| Compound | Space group | Functional | ε_1 at 633 nm | Im(ε) at 633 nm |
|---|---|---|---|---|
| Mn2Co2NiRhGa2 | P-4m2 | r2SCAN meta-GGA | 9.9 | 23 |
| Mg3Rh3In | R-3m, No. 166 | r2SCAN meta-GGA | -4.4 | 22 |
| Ti4Rh15Sn | P4/mmm | r2SCAN meta-GGA | -3.8 | 40 |
| Y5Sn3S | P63/mcm, No. 193 | r2SCAN meta-GGA | 8.3 | 17 |
| Nb2Pd8Ga | Immm, No. 71 | r2SCAN meta-GGA | 7.1 | 34 |
| CoRhSi | P4/nmm, No. 129 | r2SCAN meta-GGA | 5.7 | 18 |
| CoNiRhPt | I-4m2, No. 119 | r2SCAN meta-GGA | -17 | 32 |
| Ca2MgPd3Sb4 | P-4m2, No. 115 | r2SCAN meta-GGA | 4.3 | 7.6 |
| Bi10Te3 | R-3m, No. 166 | r2SCAN+rVV10 | 4.1 | 50 |
| Ba2NiIrSi2 | P-4m2, No. 115 | r2SCAN+rVV10 | -1.2 | 14 |
| Cu3FeS8 | R-3, No. 148 | r2SCAN meta-GGA | 3.9 | 7.1 |
| LuPt2Be | Cmcm, No. 63 | r2SCAN meta-GGA | -3.4 | 21 |
| Fe2GaAl | I4/mmm, No. 139 | r2SCAN meta-GGA | 1.3 | 16 |
| Ca2EuAsCl3 | P4/mmm | r2SCAN+rVV10 | 5.4 | 1.1 |
| Ca3PtSn5 | P-62m, No. 189 | r2SCAN meta-GGA | -5.0 | 23 |
| Sc4In | I4/m, No. 87 | r2SCAN meta-GGA | -3.9 | 20 |